Computed values

| Formula | Symmetry | Theory | Remark | Magnetic moment [μB/formula unit] |
|---|---|---|---|---|
| orthorhombic TbSc2Ni3Sb3 | Imm2 | DFT (r2SCAN) | 4f moments left out | 0.00 |
| orthorhombic Hf2ON2 | Ibca | DFT (r2SCAN) | - | 0.00 |
| HfMnCoPt | Pmmm | DFT (PBEsol) | another spin order may be lower | 3.78 |
| Na2CaCoF7 | Ima2 | DFT (r2SCAN) | another spin order may be lower | 4.00 |
| HfNbCu | P4/nmm | DFT (r2SCAN) | - | 0.00 |
| trigonal Bi4Pt3Se3 | P31m | r2SCAN+rVV10 | - | 0.00 |
| rhombohedral LiBO2 | R-3m | r2SCANh | - | 0.00 |
| MgRh6As4 | P-6m2 | DFT (r2SCAN) | - | 0.00 |
| In17WMo3O36 | P1 | DFT (r2SCAN) | - | 0.00 |
| tetragonal AgHg2AsBr2 | I-42d | DFT (r2SCAN) | - | 0.00 |
| orthorhombic CoCuIn2 | Imm2 | PBEsol+SOC | - | 0.21 |
| inverse Heusler Mn2CoSi | F-43m | DFT (PBE) | doubtful | 3.0 |